First-principles data

Task: estimate the DFT-r2SCAN result for orthorhombic CaMgPtIn [Amm2, orthorhombic].
Answer: per-atom electron population of the occupied Pt(5d) states 9.3, centroid of the occupied Pt 5d PDOS (E_F = 0) -3.26 eV, per-atom electron population of the occupied In(5s) states 1.5, centroid of the occupied In 5s PDOS (E_F = 0) -5.61 eV, per-atom electron population of the occupied In(5p) states 2.8 and centroid of the occupied In 5p PDOS (E_F = 0) -2.47 eV

Q: What does r2SCAN with HSE06 band edges give for Ni on Cu's site in Cu2CdSiS4 [Pmn21]?
A: The unpaired-spin count for q = +1 is 2, the unpaired-spin count for q = 0 is 1 and the unpaired-spin count for q = -1 is 0.00.